Q: What does HSE06+D3 give for Ag₂CdSnTe₄ (I-42m) (temperature: 300)?
A: The κ_ph at 300 K along the most thermally conductive direction, from the BTE at the HSE06 level is 1.06 W/m-K, the HSE06-BTE average κ_lat at 300 K with no isotope scattering is 0.98 W/m-K, the relative weight of the four-phonon channel in the scattering of phonons that carry heat, from HSE06-based Boltzmann transport at 300 K is 36.5 %, the phonon mean free path at which the normalized cumulative κ_L reaches 0.5 (BTE with HSE06, T = 300 K) is 8.2 nm, the κ_ph(300 K) along a from HSE06 Boltzmann transport calculations is 1.06 W/m-K and the lattice thermal conductivity along the b axis at 300 K from the Boltzmann transport equation with HSE06 is 1.06 W/m-K.

Task: estimate the r2SCAN result for CaIrSi₂Tc (I-4m2).
Answer: C_abs/V of a small sphere in water (400–700 nm) 18 μm²/μm³ and C_abs/V of a small sphere in water (700–1350 nm) 5.5 μm²/μm³

Q: What does r2SCAN give for Fe₂Ni₅Zr₂ (C2/m)?
A: The (ρλ)_max (worst transport axis) is 24.5 ×10⁻¹⁶ Ω m² and the spin polarization of the current is 46 %.

Task: estimate the PBEsol result for BaPRu₂Sb (I4mm) (on the lattice of BaRu2AsP).
Answer: bulk modulus K 108 GPa

Task: estimate the DD-r2SCANH result for ordered Cd₀.₅Zn₀.₅Se₀.₅Te₀.₅ (I2₁2₁2₁) (at 6 GPa).
Answer: theoretical direct gap E_g,dir 2.129 eV

Task: estimate the r2SCAN result for ZrPtSn (F-43m).
Answer: minimum optical phonon frequency ω_min at the Γ point (imaginary modes negative) 165.3 cm-1, directionally averaged lattice thermal conductivity κ_L at 300 K 16.49 W/m-K and isotropic average of the lattice thermal conductivity tensor at 300 K in the absence of isotopic disorder 17.39 W/m-K

Task: estimate the r2SCAN result for MoRuZr₂ (P4/mmm).
Answer: E_f -0.31 eV per atom

Q: What does r2SCAN+rVV10 with HSE06 band edges give for triclinic In₄Sn₃O₁₂(001)/InSe(0001) [P6₃/mmc]?
A: The valence band discontinuity ΔE_v (positive if higher in the film) is -2.09 eV and the conduction band discontinuity ΔE_c (positive if higher in the film) is -0.435 eV.